Computed values

| compound | space group | method | result |
|---|---|---|---|
| LaPdCuAl | #160 | DFT-r2SCAN | Cu 3d electron count per atom (filled states) 9.7; occupied Cu 3d band centre relative to E_F -3.29 eV; Al 3p electron count per atom (filled states) 2.4; occupied Al 3p band centre relative to E_F -2.56 eV |
| Tl3Pr2TbS6 | C2/m | r²SCAN+rVV10 | Tl 6s electron count per atom (filled states) 1.9; occupied Tl 6s band centre relative to the VBM -4.49 eV; Tl 6p electron count per atom (filled states) 0.9; Pr 5d electron count per atom (filled states) 1.8; Tb 5d electron count per atom (filled states) 1.8; S 3p electron count per atom (filled states) 4.7 |
| C₄H₇N₃O₄S | #14 | r²SCAN+rVV10 | C 2p electron count per atom (filled states) 2.5; occupied C 2p band centre relative to the VBM -5.38 eV; H 1s electron count per atom (filled states) 0.5; occupied H 1s band centre relative to the VBM -6.85 eV; O 2p electron count per atom (filled states) 4.9; occupied O 2p band centre relative to the VBM -3.21 eV |
| Rb₄La₃PuO₈ | #166 | r²SCAN+U | Rb 4p electron count per atom (filled states) 5.9; occupied Rb 4p band centre relative to the VBM -12.42 eV; La 5d electron count per atom (filled states) 1.2; occupied La 5d band centre relative to the VBM -3.73 eV; La 4f electron count per atom (filled states) 0.2; occupied La 4f band centre relative to the VBM -2.93 eV |
| Na₂FePdO₄ | #10 | r²SCAN+U | Fe 3d electron count per atom (filled states) 5.7; occupied Fe 3d band centre relative to E_F -7.05 eV; Pd 4d electron count per atom (filled states) 8.2; occupied Pd 4d band centre relative to E_F -3.96 eV; O 2p electron count per atom (filled states) 5.1; occupied O 2p band centre relative to E_F -4.15 eV |
| MgRhAl₄ | #51 | DFT-r2SCAN | Rh 4d electron count per atom (filled states) 8.6; occupied Rh 4d band centre relative to E_F -3.49 eV; Al 3p electron count per atom (filled states) 2.3; occupied Al 3p band centre relative to E_F -3.63 eV |
| C16H13FN2O6 | P21 | r²SCAN+rVV10 | N 2p electron count per atom (filled states) 3.3; occupied N 2p band centre relative to the VBM -5.59 eV; F 2p electron count per atom (filled states) 5.2; occupied F 2p band centre relative to the VBM -5.86 eV |
| Ge3Br5F | Cm | r²SCAN+rVV10 | F 2p electron count per atom (filled states) 5.6; occupied F 2p band centre relative to the VBM -5.01 eV |
| Ga2(HPO3)3 | P63/m | DFT-r2SCAN | Ga 4s electron count per atom (filled states) 0.5; occupied Ga 4s band centre relative to the VBM -6.93 eV; Ga 4p electron count per atom (filled states) 0.8; occupied Ga 4p band centre relative to the VBM -4.68 eV; H 1s electron count per atom (filled states) 1.0; occupied H 1s band centre relative to the VBM -3.45 eV |
| CsRb3K2I6 | C2/m | r²SCAN+rVV10 | I 5p electron count per atom (filled states) 5.7; occupied I 5p band centre relative to the VBM -0.47 eV |
| LiScTl₂ | #123 | DFT-r2SCAN | Sc 3d electron count per atom (filled states) 1.9; occupied Sc 3d band centre relative to E_F -1.77 eV; Tl 6s electron count per atom (filled states) 1.4; occupied Tl 6s band centre relative to E_F -6.91 eV; Tl 6p electron count per atom (filled states) 2.3; occupied Tl 6p band centre relative to E_F -2.42 eV |
| GdOS | #64 | DFT-r2SCAN | Gd 5d electron count per atom (filled states) 1.3; occupied Gd 5d band centre relative to the VBM -4.25 eV; Gd 4f electron count per atom (filled states) 7.1; occupied Gd 4f band centre relative to the VBM -4.57 eV; O 2p electron count per atom (filled states) 4.8; occupied O 2p band centre relative to the VBM -3.89 eV |
| Sc8RuCu2 | C2/m | DFT-r2SCAN | Sc 3d electron count per atom (filled states) 1.9; occupied Sc 3d band centre relative to E_F -1.29 eV; Ru 4d electron count per atom (filled states) 7.6; occupied Ru 4d band centre relative to E_F -2.22 eV; Cu 3d electron count per atom (filled states) 9.6; occupied Cu 3d band centre relative to E_F -3.41 eV |
| Ca2RuAl3 | R-3m | DFT-r2SCAN | Ru 4d electron count per atom (filled states) 7.7; occupied Ru 4d band centre relative to E_F -1.82 eV; Al 3p electron count per atom (filled states) 2.6; occupied Al 3p band centre relative to E_F -2.63 eV |
| Hf3Cu2Zn4 | C2/m | DFT-r2SCAN | Hf 5d electron count per atom (filled states) 3.5; occupied Hf 5d band centre relative to E_F -2.18 eV; Cu 3d electron count per atom (filled states) 9.7; occupied Cu 3d band centre relative to E_F -3.38 eV; Zn 3d electron count per atom (filled states) 9.9; occupied Zn 3d band centre relative to E_F -7.39 eV |
| Fe₂NiAu | #123 | DFT-r2SCAN | Fe 3d electron count per atom (filled states) 6.7; occupied Fe 3d band centre relative to E_F -3.03 eV; Ni 3d electron count per atom (filled states) 8.8; occupied Ni 3d band centre relative to E_F -2.22 eV; Au 5d electron count per atom (filled states) 9.6; occupied Au 5d band centre relative to E_F -5.80 eV |
| KRuBr₆ | #216 | r²SCAN+rVV10 | K 3p electron count per atom (filled states) 6.0; occupied K 3p band centre relative to the VBM -12.63 eV; Ru 4d electron count per atom (filled states) 6.3; occupied Ru 4d band centre relative to the VBM -3.89 eV; Br 4p electron count per atom (filled states) 5.3; occupied Br 4p band centre relative to the VBM -1.92 eV |
| SmRh₂ | #227 | DFT-r2SCAN | Sm 5d electron count per atom (filled states) 2.1; occupied Sm 5d band centre relative to E_F -2.59 eV; Rh 4d electron count per atom (filled states) 8.3; occupied Rh 4d band centre relative to E_F -2.48 eV |
| Mg₂Au₃ | #43 | DFT-r2SCAN | Au 5d electron count per atom (filled states) 9.8; occupied Au 5d band centre relative to E_F -4.88 eV |
| Zr₃Ni₂RhGa₃ | #189 | DFT-r2SCAN | Zr 4d electron count per atom (filled states) 3.0; occupied Zr 4d band centre relative to E_F -2.36 eV; Ni 3d electron count per atom (filled states) 8.8; occupied Ni 3d band centre relative to E_F -2.31 eV; Rh 4d electron count per atom (filled states) 8.3; occupied Rh 4d band centre relative to E_F -2.81 eV |
| CsPdCl₃ | #72 | r²SCAN+rVV10 | Cs 5p electron count per atom (filled states) 6.0; occupied Cs 5p band centre relative to the VBM -6.96 eV; Pd 4d electron count per atom (filled states) 8.8; occupied Pd 4d band centre relative to the VBM -1.56 eV; Cl 3p electron count per atom (filled states) 5.5; occupied Cl 3p band centre relative to the VBM -2.56 eV |
| Sr₂Zn₃Al₄Sn | #115 | DFT-r2SCAN | Sn 5p electron count per atom (filled states) 3.1; occupied Sn 5p band centre relative to E_F -3.62 eV |
| kalsilite (KAlSiO4) | P63 | DFT-r2SCAN | K 3p electron count per atom (filled states) 6.0; occupied K 3p band centre relative to the VBM -11.35 eV; Al 3p electron count per atom (filled states) 0.7; occupied Al 3p band centre relative to the VBM -3.57 eV; Si 3p electron count per atom (filled states) 0.9; occupied Si 3p band centre relative to the VBM -3.99 eV |
| Y₂Hf₃Si₄ | #14 | DFT-r2SCAN | Y 4d electron count per atom (filled states) 2.2; occupied Y 4d band centre relative to E_F -2.22 eV; Hf 5d electron count per atom (filled states) 3.2; occupied Hf 5d band centre relative to E_F -2.05 eV; Si 3p electron count per atom (filled states) 3.0; occupied Si 3p band centre relative to E_F -2.83 eV |
| Mg₄As₃ | #220 | DFT-r2SCAN | As 4s electron count per atom (filled states) 1.8; occupied As 4s band centre relative to E_F -10.41 eV; As 4p electron count per atom (filled states) 4.8; occupied As 4p band centre relative to E_F -2.31 eV |
| KZnBP₂O₈ | #15 | DFT-r2SCAN | K 3p electron count per atom (filled states) 6.0; occupied K 3p band centre relative to the VBM -10.88 eV; Zn 3d electron count per atom (filled states) 9.9; occupied Zn 3d band centre relative to the VBM -3.62 eV; B 2p electron count per atom (filled states) 1.1; occupied B 2p band centre relative to the VBM -6.78 eV |
| Cs₈Sb₂Po | #71 | r²SCAN+rVV10 | Po 6p electron count per atom (filled states) 5.3; occupied Po 6p band centre relative to the VBM -1.85 eV |
| C₈H₁₆I₄O₄U | #14 | r²SCAN+rVV10 | U 6d electron count per atom (filled states) 2.0; occupied U 6d band centre relative to the VBM -3.50 eV; U 5f electron count per atom (filled states) 2.9; occupied U 5f band centre relative to the VBM -0.46 eV; H 1s electron count per atom (filled states) 0.7; occupied H 1s band centre relative to the VBM -5.70 eV |
| Tl3InV2Cl9 | C2/m | r²SCAN+U+rVV10 | V 3d electron count per atom (filled states) 3.5; occupied V 3d band centre relative to the VBM -1.90 eV; Cl 3p electron count per atom (filled states) 5.5; occupied Cl 3p band centre relative to the VBM -3.43 eV |
| TlFeIrO₆ | #149 | r²SCAN+U | Tl 6s electron count per atom (filled states) 0.8; occupied Tl 6s band centre relative to the VBM -5.97 eV; Tl 6p electron count per atom (filled states) 0.6; occupied Tl 6p band centre relative to the VBM -4.36 eV; Fe 3d electron count per atom (filled states) 5.6; occupied Fe 3d band centre relative to the VBM -6.08 eV |
| CaScZn4 | Pmmm | DFT-r2SCAN | Sc 3d electron count per atom (filled states) 2.2; occupied Sc 3d band centre relative to E_F -1.54 eV; Zn 3d electron count per atom (filled states) 10; occupied Zn 3d band centre relative to E_F -7.26 eV |
| Tl₃Cr₂NpSe₆ | #12 | r²SCAN+rVV10 | Np 5f electron count per atom (filled states) 4.2; occupied Np 5f band centre relative to E_F -0.80 eV; Se 4p electron count per atom (filled states) 4.5; occupied Se 4p band centre relative to E_F -3.16 eV |